{"compound": "tetragonal YMn2GaGe", "space_group": "I4mm, #107", "method": "r2SCAN", "bulk modulus [GPa]": 84}
{"compound": "orthorhombic Sr4SSe3", "space_group": "Pmmm, #47", "method": "PET-MAD-S 1.6+D3(BJ) (machine-learned potential)", "bulk modulus [GPa]": 48}
{"compound": "BaCu3Si", "space_group": "P4/nmm", "method": "r2SCAN", "bulk modulus [GPa]": 67}
{"compound": "AgPb2Br5", "space_group": "C2/c", "method": "r²SCAN+rVV10", "bulk modulus [GPa]": 36}
{"compound": "BaVO3", "space_group": "Cm", "method": "r²SCAN+U", "bulk modulus [GPa]": 116}
{"compound": "hexagonal HfRhAl", "space_group": "P-62m, #189", "method": "r2SCAN", "bulk modulus [GPa]": 167}
{"compound": "gamma-TiAl", "space_group": "P4/mmm", "method": "PET-OMat-S (machine-learned potential)", "bulk modulus [GPa]": 110, "expt.": "TiAl (γ, P4/mmm): bulk modulus 111 GPa"}
{"compound": "monoclinic BaMn(AsO4)2", "space_group": "C2/m, #12", "method": "r²SCAN+U", "bulk modulus [GPa]": 66}
{"compound": "monoclinic Ti4InSn", "space_group": "C2/m, #12", "method": "r2SCAN", "bulk modulus [GPa]": 118}
{"compound": "rhombohedral Sn5SSe3Te", "space_group": "R3m, #160", "method": "PBEsol", "bulk modulus [GPa]": 55}
{"compound": "rhombohedral RbK2Cu3As2", "space_group": "R-3m, #166", "method": "PBEsol", "bulk modulus [GPa]": 27}
{"compound": "trigonal W3SnS7Se", "space_group": "P3m1, #156", "method": "rVV10", "bulk modulus [GPa]": 55}
{"compound": "tetragonal EuLiTeF", "space_group": "P4/nmm, #129", "method": "SevenNet-l3i5 (machine-learned potential)", "bulk modulus [GPa]": 39}
{"compound": "tetragonal Fe4Co5", "space_group": "I4/mmm, #139", "method": "r2SCAN", "bulk modulus [GPa]": 197}
{"compound": "Y3O2F5", "space_group": "Pnma", "method": "r2SCAN", "bulk modulus [GPa]": 109}
{"compound": "orthorhombic SrNiPtAl5", "space_group": "Imm2, #44", "method": "r2SCAN", "bulk modulus [GPa]": 86}
{"compound": "Fe4Al2C", "space_group": "I41/amd", "method": "r2SCAN", "bulk modulus [GPa]": 156}
{"compound": "cubic Nb3W", "space_group": "Fm-3m, #225", "method": "r2SCAN", "bulk modulus [GPa]": 208}
{"compound": "La4CoAu2", "space_group": "C2/m", "method": "r2SCAN", "bulk modulus [GPa]": 46}
{"compound": "monoclinic BaCrSe2F", "space_group": "P2_1/m, #11", "method": "r2SCAN", "bulk modulus [GPa]": 55}
{"compound": "orthorhombic perovskite NdScO3", "method": "BLYP", "bulk modulus [GPa]": 150}
{"compound": "rhombohedral DySiO", "space_group": "R-3m, #166", "method": "r2SCAN", "bulk modulus [GPa]": 117}
{"compound": "Ge", "method": "HSE06", "bulk modulus [GPa]": 73, "expt.": "bulk modulus 77.8 GPa (single crystal, 298 K, from single-crystal stiffnesses)"}
{"compound": "V3WC4", "space_group": "P4/mmm", "method": "r2SCAN", "bulk modulus [GPa]": 334}